DFT results

Calculations on F substituting for O (site 3 of 8) in NbTi3O8 (space group Cm) (1 in 24) with PBEsol yield a ΔE$_{sub}$ of 0.6 eV.

Calculations on Mo replacing In in L12 Pt$_{3}$In (space group Pm$\bar{3}$m, cubic) (1/8 substitution) with vdW-DF3-opt1 (remark: doubtful: it includes the strain energy of another functional's geometry) yield a ΔE$_{sub}$ of -0.2 eV.